With PBEsol, we obtain for PdPtSi4 (space group No. 166) a cell volume V (hexagonal axes) of 287.6 Å³ and a number of atoms in the cell of 18.
Calculations on As2LaPd5 (space group No. 71) with r²SCAN yield a cell volume V (16 atoms) of 287.7 Å³.
With PBE, we obtain for Al2PAs (space group Cm) a cell volume V (24 atoms) of 533.1 Å³.
With HSE06, we obtain for L12 Mg3In (space group Pm-3m) a cell volume V (Z = 1) of 90.42 Å³.
With PET-OMAD-S (machine-learned potential), we obtain for SiSn (space group No. 225) a cell volume V of 173.2 Å³ and a number of formula units Z of 4.
Calculations on KNbO6SrZr (space group No. 131) with r²SCAN yield a cell volume V (Z = 2) of 271.5 Å³ and a volume per atom of 13.58 Å³.
With r²SCAN+D3(BJ), we obtain for bct In a cell volume V (2 atoms) of 51.06 Å³.
With r²SCAN, we obtain for In2Ni3Sn2 (space group No. 12) a cell volume V (14 atoms) of 249.0 Å³ and a volume per atom of 17.78 Å³.
With r²SCAN+D3(BJ), we obtain for ClPSe (space group No. 160) a cell volume V (hexagonal axes) of 199.2 Å³ and a number of formula units Z of 3.
Calculations on Cs7NbO24S6 (space group No. 148) with r²SCAN yield a cell volume V (hexagonal axes) of 2252 Å³ and a number of atoms in the cell of 114.
With PET-OMat-S (machine-learned potential), we obtain for CoFe5MnPt (space group No. 38) a cell volume V of 198.3 Å³ and a number of formula units Z of 2.
With r²SCAN, we obtain for cubic antiperovskite AgMn3N (remark: not the ground state) a cell volume V of 65.35 Å³ and a number of atoms in the cell of 5.
Calculations on InO4Rb2Sc (space group No. 164) with r²SCAN yield a cell volume V (Z = 1) of 120.4 Å³.
With r²SCAN, we obtain for InBAs2 (space group I-42d) a cell volume V of 317.4 Å³, a number of atoms in the cell of 16 and a volume per atom of 19.84 Å³.
With r²SCAN, we obtain for CrF12Mg3V2 (space group No. 2) a cell volume V (18 atoms) of 209.7 Å³.
Calculations on CCs2N2 (space group No. 12) with r²SCAN yield a cell volume V (Z = 2) of 242.1 Å³ and a volume per atom of 24.21 Å³.